Task: estimate the r2SCAN with HSE06 band edges result for Cl on O's site in Ca2SnO4 (space group Pbam) (site 4g at 0.23 0.05 0, in the growth that favours it most).
Answer: defect formation energy at the valence band maximum (q = -1) 7.42 eV

Task: estimate the r2SCAN with HSE06 band edges result for the point defect Dy_{Ba} in Ba4Nb2TeO12 (space group R3m, no. 160) (site 3a at 0 0 0, in the growth that favours it most).
Answer: defect formation energy at the valence band maximum (q = +1) -1.28 eV, defect formation energy at the valence band maximum (q = 0) 2.05 eV and defect formation energy at the valence band maximum (q = -1) 4.20 eV

Q: What does r2SCAN with HSE06 band edges give for the point defect N_{O} in W2O3(PO4)2 (space group Pnma, no. 62) (site 4c at 0.49 0.25 0.11, in the growth that favours it most) (remark: further charges may be stable)?
A: The defect formation energy at the valence band maximum (q = +3) is -1.16 eV, the defect formation energy at the valence band maximum (q = +2) is -0.34 eV, the defect formation energy at the valence band maximum (q = +1) is 1.68 eV, the defect formation energy at the valence band maximum (q = 0) is 3.90 eV and the defect formation energy at the valence band maximum (q = -1) is 5.98 eV.

Task: estimate the r2SCAN with HSE06 band edges result for the point defect Sn_{i} in SrSnS3 (space group Pnma, no. 62) (in the growth that favours it most) (remark: further charges may be stable).
Answer: defect formation energy at the valence band maximum (q = +4) 0.06 eV, defect formation energy at the valence band maximum (q = +3) 0.41 eV, defect formation energy at the valence band maximum (q = +2) 0.82 eV, defect formation energy at the valence band maximum (q = +1) 2.05 eV and defect formation energy at the valence band maximum (q = 0) 3.46 eV

Task: estimate the r2SCAN with HSE06 band edges result for La on Ca's site in SrCaO2 (space group I41/amd) (in the growth that favours it most) (remark: further charges may be stable).
Answer: defect formation energy at the valence band maximum (q = +1) -3.99 eV and defect formation energy at the valence band maximum (q = 0) 1.01 eV

Q: What does r2SCAN with HSE06 band edges give for the point defect Vac_{O} in orthorhombic lanthanum indate (space group Pnma, no. 62) (site 4c at 0.46 0.25 0.61, in the growth that favours it most) (remark: further charges may be stable)?
A: The defect formation energy at the valence band maximum (q = +2) is -3.64 eV, the defect formation energy at the valence band maximum (q = +1) is -0.97 eV and the defect formation energy at the valence band maximum (q = 0) is 1.82 eV.

Q: What does r2SCAN with HSE06 band edges give for the point defect F_{As} in SrZnAsF (space group P4/nmm, no. 129) (in the growth that favours it most) (remark: further charges may be stable)?
A: The defect formation energy at the valence band maximum (q = +2) is 1.47 eV, the defect formation energy at the valence band maximum (q = +1) is 1.92 eV and the defect formation energy at the valence band maximum (q = 0) is 1.84 eV.

Task: estimate the r2SCAN+rVV10 with HSE06 band edges result for the point defect Vac_{Zn} in MgZnSe2 (space group Pna2_1, no. 33) (in the growth that favours it most) (remark: further charges may be stable).
Answer: defect formation energy at the valence band maximum (q = +2) 1.39 eV, defect formation energy at the valence band maximum (q = 0) 2.54 eV, defect formation energy at the valence band maximum (q = -1) 3.03 eV and defect formation energy at the valence band maximum (q = -2) 4.58 eV

Task: estimate the r2SCAN with HSE06 band edges result for interstitial Al in GaAl3As4 (space group P-43m) (in the growth that favours it most) (remark: further charges may be stable).
Answer: defect formation energy at the valence band maximum (q = +3) 0.67 eV and defect formation energy at the valence band maximum (q = +2) 1.45 eV

Q: What does r2SCAN+rVV10 with HSE06 band edges give for C on Sb's site in BaCaMgSbP (space group Cmc21) (in the growth that favours it most) (remark: further charges may be stable)?
A: The defect formation energy at the valence band maximum (q = +3) is 2.99 eV, the defect formation energy at the valence band maximum (q = +2) is 2.67 eV, the defect formation energy at the valence band maximum (q = +1) is 2.86 eV, the defect formation energy at the valence band maximum (q = 0) is 2.90 eV and the defect formation energy at the valence band maximum (q = -1) is 3.68 eV.

Task: estimate the r2SCAN+rVV10 with HSE06 band edges result for Bi vacancy in Al2BiSb (space group I-42d) (in the growth that favours it most) (remark: further charges may be stable).
Answer: defect formation energy at the valence band maximum (q = -3) 5.13 eV

Task: estimate the r2SCAN with HSE06 band edges result for N on O's site in BaHf(PO4)2 (space group P-3m1) (site 6i at 0.18 0.82 0.33, in the growth that favours it most) (remark: The perfect crystal gains by a distortion that a defect or a carrier set off in another calculation, so it is probably unstable at 0 K, and these numbers are for the undistorted form).
Answer: defect formation energy at the valence band maximum (q = 0) 2.44 eV and defect formation energy at the valence band maximum (q = -1) 4.93 eV

Task: estimate the r2SCAN with HSE06 band edges result for the point defect H_{i} in copper(I) oxide (space group Pn-3m, no. 224) (in the growth that favours it most).
Answer: defect formation energy at the valence band maximum (q = 0) 1.72 eV and defect formation energy at the valence band maximum (q = -1) 3.42 eV

Task: estimate the r2SCAN+rVV10 with HSE06 band edges result for Sb vacancy in BiSbTe3 (space group R3m) (in the growth that favours it most) (remark: further charges may be stable).
Answer: defect formation energy at the valence band maximum (q = +3) 1.02 eV, defect formation energy at the valence band maximum (q = +2) 1.06 eV, defect formation energy at the valence band maximum (q = +1) 0.97 eV and defect formation energy at the valence band maximum (q = -3) 1.09 eV

Task: estimate the r2SCAN+rVV10 with HSE06 band edges result for La on Sr's site in Sr2CaP2 (space group Ibam) (in the growth that favours it most) (remark: further charges may be stable).
Answer: defect formation energy at the valence band maximum (q = +1) -0.44 eV, defect formation energy at the valence band maximum (q = -1) 3.22 eV and defect formation energy at the valence band maximum (q = -2) 5.37 eV

Task: estimate the r2SCAN with HSE06 band edges result for Cl on O's site in Sr3WO6 (space group R-3) (site 18f at 0.03 0.18 0.41, in the growth that favours it most) (remark: further charges may be stable).
Answer: defect formation energy at the valence band maximum (q = +1) -2.10 eV and defect formation energy at the valence band maximum (q = 0) 1.53 eV